Simulation summary

hexagonal LaNb3S6 (P6_322)
functional: r²SCAN+rVV10
unit cell volume (Z = 2): 425.4 Å³